Calculated properties

| compound | space group | system | theory | result |
|---|---|---|---|---|
| Ba2H7O7Tl | C2/c, #15 | electrons as charge carriers | r2SCAN+SOC | maximum PF/τ at room temperature 2.9 ×10¹⁰ W/(m K² s); maximum PF/τ at 600 K 8.1 ×10¹⁰ W/(m K² s); maximum PF/τ at 900 K 14 ×10¹⁰ W/(m K² s) |
| In2SSn | I-42d, #122 | -0.75% (001) biaxial strain | DFT (r2SCAN) | minimum optical phonon frequency ω_min at the Γ point (imaginary modes negative) 41.90 cm-1 |
| As4In5N | Imm2, #44 | - | DFT (r2SCAN) | minimum optical phonon frequency ω_min at the Γ point (imaginary modes negative) 44.71 cm-1 |
| InS | R-3m, #166 | for T = 600 K | r2SCAN+rVV10 | median phonon MFP for thermal transport 26 nm; κ-weighted median phonon speed 1.8 km s⁻¹; median lifetime of heat-carrying phonons 15 ps |